First-principles data

| formula | space group | system | experiment | method | remark | result |
|---|---|---|---|---|---|---|
| Y3Zr9Pt9Au3Sb16 | R3 | - | - | DFT-r2SCAN | - | computed Kane energy of the transition across the least direct gap 0.14 eV |
| CdSnF6 | R-3 | Nb_Sn defect | - | r2SCAN with HSE06 band edges | further charges may be stable | transition level above valence band (+1/0) 5.32 eV |
| Au2CuZn4 | R-3m | neutral V_Zn defect (13-fold site), pure-element reservoirs, 28-atom supercell | - | DFT-HSE06 | doubtful: it includes the strain energy of another functional's geometry | formation energy 0.89 eV |
| ordered Hf1.5Zr0.5Zn | P4/mmm | - | - | DFT-r2SCAN | - | permittivity at 633 nm (ε1) 1.3; permittivity at 633 nm (ε2) 22 |
| Sc2Mn2Sn2C | C2/m | - | - | DFT-r2SCAN | - | quadrupole coupling size (Mn) 49.9 MHz; highest NQR line (Mn) 14.9 MHz; field gradient Vzz (Sn) -15.4 ×10²¹ V/m²; field gradient's asymmetry (Sn) 0.64; field gradient Vzz (C) -0.63 ×10²¹ V/m²; field gradient's asymmetry (C) 0.49 |
| RbGaGeSe3 | Cmcm | - | - | r2SCAN+rVV10 shifted to the HSE06 gap | - | computed onset above band gap 0.39 eV; onset of direct absorption at 10 per μm 1.48 eV; direct absorption at 589 nm 11 per μm; efficiency of an ideal solar cell 0.5 μm thick by direct absorption 21.3 % |
| Mo2Si4O7(PO4)4 | P-1 | - | - | r2SCAN+U | - | highest phonon frequency 1282 cm-1; highest longitudinal phonon frequency at gamma 1282 cm-1; mean phonon frequency 535 cm-1; Debye temperature of the mean phonon frequency 1027 K; widest phonon gap 171 cm-1; zero point energy 99.6 meV/atom |
| KMgP | P4/nmm | n-type carriers | - | r2SCAN with spin–orbit coupling | - | Seebeck coefficient at 300 K (doping 1e+18 per cm³) -312 μV/K; Seebeck coefficient at 300 K (doping 1e+19 per cm³) -135 μV/K; Seebeck coefficient at 300 K (doping 1e+20 per cm³) -52 μV/K |
| ScSe(100)/TiNiSn(100) | - | - | - | r2SCAN+rVV10 | this method failed a lab check: work of separation | work of separation 1.44 J/m² |
| Gd2USe5 | Pnma | - | - | DFT-r2SCAN | - | distance to the next valence band of its spin 0.21 eV |
| Pt(111)/Ni(111), fit 2 | - | - | - | r2SCAN+rVV10 | - | work of separation 4.35 J/m²; shortest distance across 2.41 Å; contact potential 0.875 eV |
| Ba2CmF8 | C2/m | - | - | DFT-r2SCAN | - | electron density of states mass 5.1 m_e; effective density of conduction states at 300 K 2.9e+20 per cm³; distance to the conduction bottom of the other spin 2.92 eV; hole mass 8.9 m_e; hole density of states mass 4.8 m_e; effective density of valence states at 300 K 2.7e+20 per cm³ |
| AgAu3Br3I | Cm | - | - | RS-DDH | - | computed band gap 3.83 eV |
| NaLuP2S6 | P-1 | - | - | DFT-r2SCAN | - | bulk modulus 27 GPa |
| Ni5Sn | Cmmm | - | - | PET-OMat-S (machine-learned potential) | - | bulk modulus 176 GPa |
| C5H4N2O2 | Pnma | - | - | r2SCAN+rVV10 | - | electron effective mass 2.10 electron masses |
| ordered Zr0.5Ti0.5Se2 | P2/m | - | - | r2SCAN+rVV10 | - | reflectance (450 nm) 26 %; reflectance (550 nm) 39 %; reflectance (633 nm) 47 %; reflectance (650 nm) 47 % |
| MgRuIn4 | I4/mcm | - | - | DFT-r2SCAN | - | mean Bader charge (Mg) 1.56 e; mean Bader charge (Ru) -1.30 e; mean Bader charge (In) -0.06 e |
| YZnIn | C2/m | - | - | DFT-PBEsol | - | density 6.829 g/cm³; mean distance to the nearest neighbour 2.763 Å; lattice constant a 10.73 Å; lattice constant b 4.544 Å; lattice constant c 7.174 Å; β of the conventional cell 131.6 ° |
| lanthanum niobate | Cmc21 | - | LaNbO4 (fergusonite, C2/c): refractive index = 2.077 (single crystal, least principal value) | DFT-r2SCAN | - | electronic permittivity 5.01; refractive index 2.24; birefringence 0.094; reflectance below the gap 0.146; electronic polarisability 11.2 Å³ per formula unit; highest polar longitudinal frequency 838 cm-1 |
| RbMn2Cl5 | Cmcm | - | - | DFT-HSE06 | - | sizes of the largest moments within atomic spheres (Mn) 4.46 μB |
| Sr2PtRhO6 | C2/m | - | - | DFT-r2SCAN | - | largest spin moment within a sphere 0.49 μB |
| Sr2PO3N | Pnma | La_Sr defect, Wyck. 4c, x/a = 0.01, y/b = 0.25, z/c = 0.2 | - | r2SCAN with HSE06 band edges | further charges may be stable | unpaired electrons (charge +1) 0.00; unpaired electrons (charge 0) 1 |
| LaCoIn5 | P4/mmm | neutral In_Co defect, pure-element reservoirs, 28-atom supercell | - | PET-OMat-S (machine-learned potential) | - | formation energy 0.76 eV |